First-principles data

- MnZnTeO6 [P-31c]: r2SCAN+U phonon mean free path at 50% cumulative lattice thermal conductivity at room temperature (BTE, r2SCAN+U) 37.2 nm, four-phonon contribution to the total scattering rate of heat-carrying phonons at room temperature (BTE, r2SCAN+U) 11.6 %
- TiV3O8 [P1]: r2SCAN+U phonon mean free path at 50% cumulative lattice thermal conductivity at room temperature (BTE, r2SCAN+U) 37.8 nm, four-phonon contribution to the total scattering rate of heat-carrying phonons at room temperature (BTE, r2SCAN+U) 4.0 %